{"formula": "AgBi₂SnS₅", "sg": "Cmc2₁", "xc": "r2SCAN+rVV10", "volume of the conventional unit cell [Å³]": 857.2, "number of atoms in the cell": 36, "volume per atom [Å³]": 23.81}